Simulation summary

crystal	space group	functional	volume per atom [Å^3/atom]
Bi1 Ca2 Li2 Sb1	P-6m2	SG4	25